Simulation summary

orthorhombic ScInS3 (Cmc21)
functional: r²SCAN+rVV10 and r²SCAN
stiffness coefficient c44: 7.5 GPa
stiffness coefficient c55: 27.1 GPa
stiffness coefficient c66: 15.2 GPa

rhombohedral Pb5Se2Te3 (R-3m), (11-20) surface, film thickness 8.9 Å
functional: r²SCAN+rVV10
surface electron affinity (EA): 3.7 eV

cubic magnesium scandium sulfide (MgSc2S4) (Fd-3m), interstitial H atom
functional: r²SCAN+rVV10, against HSE06's band edges
deepest defect level measured from the nearest band edge: 0.52 eV
position of the defect's donor level below E_CBM: 0.52 eV
acceptor ionization energy: 2.10 eV

tetragonal ZnPdAu6 (I4/mmm)
functional: PBEsol
lowest optical phonon frequency at Γ (imaginary shown as negative): 54.18 cm-1

Ba4CuIr2O9 (P1)
functional: r²SCAN+U
formation energy per atom: -2.1 eV atom⁻¹

tetragonal SrSc2In3 (P4/mmm)
functional: r2SCAN
stiffness coefficient c11: 62.8 GPa
stiffness coefficient c12: 47.6 GPa
stiffness coefficient c13: 44.4 GPa
stiffness coefficient c33: 76.5 GPa
stiffness coefficient c44: 45.3 GPa
stiffness coefficient c66: 48.1 GPa

hexagonal MgTaB4 (P6/mmm)
functional: r2SCAN
stiffness coefficient c11: 625 GPa
stiffness coefficient c12: 56.4 GPa
stiffness coefficient c13: 48.7 GPa
stiffness coefficient c33: 382 GPa
stiffness coefficient c44: 119 GPa

struvite-(K) (KMgPO4·6H2O)
functional: r²SCAN+rVV10
electric field gradient V_zz at K: -2.07 ×10²¹ V/m²
EFG asymmetry (K): 0.43
magnitude of the K quadrupole coupling constant: 3.02 MHz
highest pure quadrupole resonance frequency of potassium: 1.56 MHz
electric field gradient V_zz at Mg: 0.84 ×10²¹ V/m²
EFG asymmetry (Mg): 0.44